DFT results

Compound, Symmetry, Functional, Result
Ti3InO, "Pm-3m, No. 221", PBEsol, volume of the unit cell (Z = 1) 71.66 Å³
NiAgIn4, "P4/mmm, No. 123", r2SCAN, volume of the unit cell (Z = 1) 129.7 Å³
CuAlSiTe4, "I-4, No. 82", r2SCAN+rVV10, volume of the unit cell (Z = 2) 398.9 Å³
Ca3LaNi8, "R3m, No. 160", r2SCAN, volume of the unit cell (hexagonal axes) 551.2 Å³; number of atoms in the cell 36; volume per atom 15.31 Å³